At the DFT (r2SCAN) level, Co3Mn2Si (space group #164) shows a magnetic moment of 9.0 μB/formula unit.
At the DFT (r2SCAN) level, InVTi2 (space group #225) shows a total magnetization of 1.8 μB per formula unit.
At the r2SCAN+rVV10 level, MoCsBr3 (space group #187) (remark: the magnetic order is undecided) shows a magnetic moment of 0.00 μB per formula unit.
At the DFT (PBEsol) level, Al3VHf2 (space group #166) shows a net moment per formula unit of 0.00 μB.
At the DFT (r2SCAN) level, MnReGe2 (space group #11) shows a total magnetic moment per formula unit of 0.00 μB.
According to DFT (r2SCAN), half-Heusler RhTiSb (space group #216) has a magnetic moment of 0.00 μB/formula unit.
According to optB88-vdW, Sn6PbGeS8 (space group #146) has a magnetic moment of 0.00 μB per formula unit.
At the DFT (PBEsol) level, ScTiO (space group P4/nmm) shows a total magnetic moment per formula unit of 0.00 μB.
According to DFT (r2SCAN), MgIn2Se4 (space group Fd-3m) has a magnetic moment per formula unit of 0.00 μB.
At the r2SCAN+rVV10 level, Zn2CaSrF8 (space group #82) shows a net moment per formula unit of 0.00 μB.
According to DFT (r2SCAN), HgB2Te4 (space group #82) has a total spin moment of 0.00 μB per formula unit.
According to r2SCAN+rVV10, LaTeO6S (space group #113) (remark: the magnetic order is undecided) has a net moment per formula unit of 1.00 μB.